Computed values

Within HSE06+SOC, p-type transport in orthorhombic Ag2GeO3 in Cmc21, no. 36 is found to have a highest power factor over relaxation time (with a coefficient of at least 100 microvolt per K, 300 K) of 8.4 ×10¹⁰ W/(m K² s).

Negative charge carriers (e⁻) in orthorhombic NaMgH3 (sodium magnesium hydride) in Pnma, no. 62 was studied in r2SCAN+SOC, where its highest power factor over relaxation time (with a coefficient of at least 100 microvolt per K, 300 K) equals 6.0 ×10¹⁰ W/(m K² s).

Within HSE06+SOC, p-type transport in tetragonal RbZn4P3 (rubidium zinc phosphide) in P4/mmm, no. 123 is found to have a highest power factor over relaxation time (300 K) of 17 ×10¹⁰ W/(m K² s), a highest power factor over relaxation time (600 K) of 36 ×10¹⁰ W/(m K² s) and a highest power factor over relaxation time (900 K) of 57 ×10¹⁰ W/(m K² s).

Within r2SCAN+SOC, negative charge carriers (e⁻) in monoclinic ZrS3 (zirconium sulfide) in P21/m, no. 11 is found to have a highest power factor over relaxation time (300 K) of 7.0 ×10¹⁰ W/(m K² s), a highest power factor over relaxation time (600 K) of 16 ×10¹⁰ W/(m K² s) and a highest power factor over relaxation time (900 K) of 39 ×10¹⁰ W/(m K² s).

Within r2SCAN+SOC, negative charge carriers (e⁻) in orthorhombic MgGaRhO4 (magnesium gallium rhodium oxide) in Imma, no. 74 (remark: The undoped crystal's own electrons and holes change the coefficient by 10 μV/K or more up to 10¹⁸ per cm³ at 900 K, and the second set's often at heavier doping and lower temperature too. Those values hang on the gap, and on giving electrons and holes the same relaxation time. r2SCAN usually makes a gap too narrow. HSE06 gives these bands a gap of 2.60 eV) is found to have a highest power factor over relaxation time (300 K) of 11 ×10¹⁰ W/(m K² s), a highest power factor over relaxation time (600 K) of 33 ×10¹⁰ W/(m K² s) and a highest power factor over relaxation time (900 K) of 57 ×10¹⁰ W/(m K² s).

Within r2SCAN+SOC, negative charge carriers (e⁻) in monoclinic Ge2TeSe in Pm, no. 6 (remark: The undoped crystal's own electrons and holes change the coefficient by 10 μV/K or more up to 10¹⁸ per cm³ at 300 K, up to 10¹⁹ at 600 K and up to 10²⁰ at 900 K, and the second set's often at heavier doping and lower temperature too. Those values, of which some even have their sign reversed, hang on the gap, and on giving electrons and holes the same relaxation time. r2SCAN usually makes a gap too narrow. HSE06 gives these bands a gap of 0.11 eV) is found to have a highest power factor over relaxation time (with a coefficient of at least 100 microvolt per K, 300 K) of 6.4 ×10¹⁰ W/(m K² s) and a highest power factor over relaxation time (with a coefficient of at least 100 microvolt per K, 600 K) of 19 ×10¹⁰ W/(m K² s).

Negative charge carriers (e⁻) in anti-K2NiF4-type Ca4Bi2O was studied in r2SCAN+SOC (remark: The undoped crystal's own electrons and holes change the coefficient by 10 μV/K or more up to 10¹⁸ per cm³ at 900 K, and the second set's often at heavier doping and lower temperature too. Those values hang on the gap, and on giving electrons and holes the same relaxation time. r2SCAN usually makes a gap too narrow. HSE06 gives these bands a gap of 0.87 eV), where its highest power factor over relaxation time (with a coefficient of at least 100 microvolt per K, 300 K) equals 2.7 ×10¹⁰ W/(m K² s), its highest power factor over relaxation time (with a coefficient of at least 100 microvolt per K, 600 K) equals 8.2 ×10¹⁰ W/(m K² s) and its highest power factor over relaxation time (with a coefficient of at least 100 microvolt per K, 900 K) equals 24 ×10¹⁰ W/(m K² s).

Negative charge carriers (e⁻) in monoclinic RbPO3 in P21/c, no. 14 was studied in HSE06+SOC, where its highest power factor over relaxation time (300 K) equals 2.9 ×10¹⁰ W/(m K² s), its highest power factor over relaxation time (600 K) equals 8.2 ×10¹⁰ W/(m K² s) and its highest power factor over relaxation time (900 K) equals 15 ×10¹⁰ W/(m K² s).

Within HSE06+SOC, holes in Ag2GaBO4 in I-4 is found to have a highest power factor over relaxation time (300 K) of 29 ×10¹⁰ W/(m K² s), a highest power factor over relaxation time (600 K) of 35 ×10¹⁰ W/(m K² s) and a highest power factor over relaxation time (900 K) of 35 ×10¹⁰ W/(m K² s).

P-type transport in monoclinic B4C in Cm, no. 8 was studied in HSE06+SOC, where its highest power factor over relaxation time (300 K) equals 13 ×10¹⁰ W/(m K² s), its highest power factor over relaxation time (600 K) equals 35 ×10¹⁰ W/(m K² s) and its highest power factor over relaxation time (900 K) equals 60 ×10¹⁰ W/(m K² s).

Within HSE06+SOC, p-type transport in cubic double perovskite Ba2BiSbO6 is found to have a highest power factor over relaxation time (300 K) of 25 ×10¹⁰ W/(m K² s), a highest power factor over relaxation time (600 K) of 52 ×10¹⁰ W/(m K² s) and a highest power factor over relaxation time (900 K) of 72 ×10¹⁰ W/(m K² s).

P-type transport in sulvanite Cu3VS4 in P-43m, no. 215 was studied in HSE06+SOC, where its highest power factor over relaxation time (300 K) equals 17 ×10¹⁰ W/(m K² s), its highest power factor over relaxation time (600 K) equals 45 ×10¹⁰ W/(m K² s) and its highest power factor over relaxation time (900 K) equals 66 ×10¹⁰ W/(m K² s).

Within HSE06+SOC, p-type transport in monoclinic SrSn3Se4 (strontium tin selenide) in Pm, no. 6 is found to have a highest power factor over relaxation time (with a coefficient of at least 100 microvolt per K, 300 K) of 3.6 ×10¹⁰ W/(m K² s), a highest power factor over relaxation time (with a coefficient of at least 100 microvolt per K, 600 K) of 7.9 ×10¹⁰ W/(m K² s) and a highest power factor over relaxation time (with a coefficient of at least 100 microvolt per K, 900 K) of 24 ×10¹⁰ W/(m K² s).

Within r2SCAN+SOC, holes in HgZnSe2 in I-42d (remark: The undoped crystal's own electrons and holes change the coefficient by 10 μV/K or more up to 10¹⁸ per cm³ at 600 K and up to 10¹⁹ at 900 K, and the second set's often at heavier doping and lower temperature too. Those values, of which some even have their sign reversed, hang on the gap, and on giving electrons and holes the same relaxation time. r2SCAN usually makes a gap too narrow. HSE06 gives these bands a gap of 0.92 eV) is found to have a highest power factor over relaxation time (300 K) of 7.8 ×10¹⁰ W/(m K² s), a highest power factor over relaxation time (600 K) of 28 ×10¹⁰ W/(m K² s) and a highest power factor over relaxation time (900 K) of 54 ×10¹⁰ W/(m K² s).

Electrons in Cd4ZnO5 in I4 was studied in HSE06+SOC, where its highest power factor over relaxation time (300 K) equals 1.7 ×10¹⁰ W/(m K² s), its highest power factor over relaxation time (600 K) equals 4.7 ×10¹⁰ W/(m K² s) and its highest power factor over relaxation time (900 K) equals 8.6 ×10¹⁰ W/(m K² s).

Holes in K2Na(NH2)3 in P42/m was studied in HSE06+SOC (remark: The holes are so heavy that they may hop rather than move in bands, which the calculation assumes), where its highest power factor over relaxation time (600 K) equals 4.2 ×10¹⁰ W/(m K² s) and its highest power factor over relaxation time (900 K) equals 4.4 ×10¹⁰ W/(m K² s).

Within r2SCAN+SOC, p-type transport in monoclinic Sb2OSe2 in C2/m, no. 12 (remark: The undoped crystal's own electrons and holes change the coefficient by 10 μV/K or more up to 10¹⁹ per cm³ at 900 K, and the second set's often at heavier doping and lower temperature too. Those values, of which some even have their sign reversed, hang on the gap, and on giving electrons and holes the same relaxation time. r2SCAN usually makes a gap too narrow. HSE06 gives these bands a gap of 1.35 eV) is found to have a highest power factor over relaxation time (300 K) of 24 ×10¹⁰ W/(m K² s), a highest power factor over relaxation time (600 K) of 31 ×10¹⁰ W/(m K² s) and a highest power factor over relaxation time (900 K) of 35 ×10¹⁰ W/(m K² s).

P-type transport in portlandite (Ca(OH)2) was studied in r2SCAN+SOC, where its highest power factor over relaxation time (300 K) equals 20 ×10¹⁰ W/(m K² s), its highest power factor over relaxation time (600 K) equals 50 ×10¹⁰ W/(m K² s) and its highest power factor over relaxation time (900 K) equals 69 ×10¹⁰ W/(m K² s).

Within HSE06+SOC, electrons in BaAgInF6 in P312 is found to have a highest power factor over relaxation time (300 K) of 3.2 ×10¹⁰ W/(m K² s), a highest power factor over relaxation time (600 K) of 8.9 ×10¹⁰ W/(m K² s) and a highest power factor over relaxation time (900 K) of 16 ×10¹⁰ W/(m K² s).

Holes in ScP3O9 in Cc was studied in r2SCAN+SOC (remark: The holes are so heavy that they may hop rather than move in bands, which the calculation assumes), where its highest power factor over relaxation time (300 K) equals 8.5 ×10¹⁰ W/(m K² s), its highest power factor over relaxation time (600 K) equals 7.9 ×10¹⁰ W/(m K² s) and its highest power factor over relaxation time (900 K) equals 7.1 ×10¹⁰ W/(m K² s).

Within r2SCAN+SOC, electrons in hexagonal Sb2Te in P-3m1 (remark: The undoped crystal's own electrons and holes change the coefficient by 10 μV/K or more up to 10¹⁹ per cm³ at 300 K, up to 10²⁰ at 600 K and up to 10²⁰ at 900 K, and the second set's often at heavier doping and lower temperature too. Those values, of which some even have their sign reversed, hang on the gap, and on giving electrons and holes the same relaxation time. r2SCAN usually makes a gap too narrow) is found to have a highest power factor over relaxation time (300 K) of 38 ×10¹⁰ W/(m K² s), a highest power factor over relaxation time (600 K) of 75 ×10¹⁰ W/(m K² s) and a highest power factor over relaxation time (900 K) of 97 ×10¹⁰ W/(m K² s).

P-type transport in orthorhombic BaAu2GeTe4 in I222, no. 23 was studied in r2SCAN+SOC (remark: The undoped crystal's own electrons and holes change the coefficient by 10 μV/K or more up to 10¹⁹ per cm³ at 300 K, up to 10²⁰ at 600 K and up to 10²⁰ at 900 K, and the second set's often at heavier doping and lower temperature too. Those values hang on the overlap, and on giving electrons and holes the same relaxation time. r2SCAN can close a real gap. HSE06 gives these bands a gap of 0.11 eV), where its highest power factor over relaxation time (300 K) equals 3.5 ×10¹⁰ W/(m K² s), its highest power factor over relaxation time (600 K) equals 7.3 ×10¹⁰ W/(m K² s) and its highest power factor over relaxation time (900 K) equals 11 ×10¹⁰ W/(m K² s).

Within r2SCAN+SOC, holes in As2Se2S in R-3m (remark: The undoped crystal's own electrons and holes change the coefficient by 10 μV/K or more up to 10¹⁸ per cm³ at 600 K and up to 10¹⁹ at 900 K, and the second set's often at heavier doping and lower temperature too. Those values hang on the gap, and on giving electrons and holes the same relaxation time. r2SCAN usually makes a gap too narrow. HSE06 gives these bands a gap of 0.80 eV) is found to have a highest power factor over relaxation time (300 K) of 26 ×10¹⁰ W/(m K² s), a highest power factor over relaxation time (600 K) of 64 ×10¹⁰ W/(m K² s) and a highest power factor over relaxation time (900 K) of 96 ×10¹⁰ W/(m K² s).

Within HSE06+SOC, p-type transport in orthorhombic Cu2SnTe3 (copper tin telluride) in Imm2, no. 44 is found to have a highest power factor over relaxation time (300 K) of 4.4 ×10¹⁰ W/(m K² s), a highest power factor over relaxation time (600 K) of 15 ×10¹⁰ W/(m K² s) and a highest power factor over relaxation time (900 K) of 30 ×10¹⁰ W/(m K² s).